ScInSnF6 (P3m1, No. 156)
functional: r2SCAN+rVV10
conduction-band effective mass parallel to the ab plane: 1.1 m_0
electron m* (∥ c): 1.1 m_0

(NH4)2Zn5(HPO3)6·4H2O (P-1, No. 2)
functional: r2SCAN+rVV10
conduction-band effective mass along the [01−1] axis: 0.82 m_0
electron effective mass at 4° from [011]: 1.0 m_0
conduction-band effective mass 2° off the bc-plane normal: 20 m_0

C15H14BrN3O2S (P-1, No. 2)
functional: r2SCAN+rVV10
conduction-band effective mass 31° off the bc-plane normal: 2.6 m_0
electron effective mass at 6° from [1−1−1]: 6.7 m_0
electron effective mass at 22° from [11−1]: 19 m_0

Tl2Ra2Cu2HgO8 (I4mm)
functional: DFT (r2SCAN)
conduction-band effective mass parallel to the ab plane: 0.83 m_0

LiPbAuSe2 (P2/c, No. 13)
functional: r2SCAN+rVV10
conduction-band effective mass at 3° from the c axis: 0.23 m_0
electron effective mass me* along the b direction: 0.32 m_0
conduction-band effective mass 3° off the bc-plane normal: 0.49 m_0

Sr3CaPtO6 (R-3c, No. 167)
functional: DFT (r2SCAN)
conduction-band effective mass parallel to the ab plane: 4.7 m_0
electron m* (∥ c): 3.8 m_0

CoHfF6 (R-3m, No. 166)
functional: r2SCAN+U
conduction-band effective mass parallel to the ab plane: 24 m_0
electron m* (∥ c): 18 m_0

BaHf(BO3)2 (R-3)
functional: DFT (r2SCAN)
conduction-band effective mass parallel to the ab plane: 0.92 m_0
electron m* (∥ c): 2.8 m_0

Ba2IrO4 (P2_1/c, No. 14)
functional: DFT (r2SCAN)
electron effective mass me* along the b direction: 41 m_0
conduction-band effective mass normal to the (001) plane: 44 m_0

Ca5In2As6 (Pbam, No. 55)
functional: r2SCAN+rVV10
electron effective mass me* along the b direction: 0.23 m_0
electron m* (∥ c): 0.27 m_0
electron effective mass along [100]: 1.3 m_0

NaMo2(PO4)3 (C2, No. 5)
functional: r2SCAN+U
electron effective mass me* along the b direction: 2.3 m_0
conduction-band effective mass 3° off the bc-plane normal: 24 m_0
conduction-band effective mass at 3° from the c axis: 47 m_0

C14H18O8 (P2_1, No. 4)
functional: r2SCAN+rVV10
effective mass of electrons normal to the (100) plane: 14 m_0
electron effective mass me* along the b direction: 26 m_0

(NH4)2S2O8 (P2_1/c, No. 14)
functional: r2SCAN+rVV10
effective electron mass at 6° to the a direction: 14 m_0

Cs2GeI2Br4 (I4/mmm, No. 139)
functional: r2SCAN+rVV10
conduction-band effective mass parallel to the ab plane: 0.36 m_0
electron m* (∥ c): 0.26 m_0

ordered BaSr1.5Ca0.5MgSi2O8 (P3m1, No. 156)
functional: DFT (r2SCAN)
conduction-band effective mass parallel to the ab plane: 0.41 m_0
electron m* (∥ c): 0.54 m_0

Tl3HgNp3S8 (P-1)
functional: r2SCAN+rVV10
electron effective mass at 20° from the normal to the ac plane: 1.4 m_0
effective electron mass at 8° to the a direction: 4.3 m_0

BaYAlSe4 (P21/m)
functional: r2SCAN+rVV10
electron effective mass at 5° from [10−1]: 0.48 m_0
electron effective mass me* along the b direction: 0.59 m_0
electron effective mass at 10° from [101]: 0.84 m_0

RbSb4F13 (I4/m)
functional: r2SCAN+rVV10
conduction-band effective mass parallel to the ab plane: 2.4 m_0
electron m* (∥ c): 1.1 m_0

CsScUSe5 (Cmcm, No. 63)
functional: r2SCAN+rVV10
electron m* (∥ c): 4.4 m_0
electron effective mass along [100]: 4.6 m_0
electron effective mass me* along the b direction: 18 m_0

Li6Rh2O7 (P-1, No. 2)
functional: DFT (r2SCAN)
conduction-band effective mass 6° off the bc-plane normal: 2.5 m_0
electron effective mass at 8° from the b axis: 12 m_0

Ni2HfGeO6 (R3, No. 146)
functional: r2SCAN+U
conduction-band effective mass parallel to the ab plane: 10 m_0
electron m* (∥ c): 6.9 m_0

CsPaIrO6 (Imma)
functional: DFT (r2SCAN)
electron effective mass along [100]: 0.45 m_0
electron m* (∥ c): 2.2 m_0
electron effective mass me* along the b direction: 3.7 m_0

MgSe (I4/m)
functional: r2SCAN+rVV10
conduction-band effective mass parallel to the ab plane: 0.28 m_0
electron m* (∥ c): 0.27 m_0

AgMnO2 (C2/m, No. 12)
functional: r2SCAN+U
conduction-band effective mass at 2° from the c axis: 0.87 m_0
electron effective mass me* along the b direction: 0.88 m_0
conduction-band effective mass 2° off the bc-plane normal: 1.5 m_0

Ca3Te2Se (Immm)
functional: r2SCAN+rVV10
electron effective mass me* along the b direction: 0.34 m_0
electron effective mass along [100]: 0.40 m_0
electron m* (∥ c): 0.42 m_0

Sr2YbPaO6 (R-3m)
functional: DFT (r2SCAN)
conduction-band effective mass parallel to the ab plane: 28 m_0
electron m* (∥ c): 20 m_0

Nd3NiAlS7 (P6_3, No. 173)
functional: DFT (r2SCAN)
conduction-band effective mass parallel to the ab plane: 6.5 m_0
electron m* (∥ c): 3.8 m_0

NbOICl2 (C2, No. 5)
functional: r2SCAN+rVV10
conduction-band effective mass at 7° from the c axis: 3.9 m_0
electron effective mass me* along the b direction: 6.4 m_0
conduction-band effective mass 7° off the bc-plane normal: 13 m_0

Ba4Pt3O9 (P1, No. 1)
functional: DFT (r2SCAN)
conduction-band effective mass 5° off the bc-plane normal: 2.5 m_0
conduction-band effective mass at 6° from the c axis: 7.0 m_0
electron effective mass at 7° from the normal to the ac plane: 16 m_0

Tl4HgBr6 (P4/mnc)
functional: r2SCAN+rVV10
conduction-band effective mass parallel to the ab plane: 1.6 m_0
electron m* (∥ c): 0.27 m_0

SrCd2P2 (P-3m1, No. 164)
functional: DFT (r2SCAN)
conduction-band effective mass parallel to the ab plane: 0.13 m_0
electron m* (∥ c): 0.48 m_0

K2VBr2Cl4 (I4/m)
functional: r2SCAN+U+rVV10
conduction-band effective mass parallel to the ab plane: 2.0 m_0
electron m* (∥ c): 10 m_0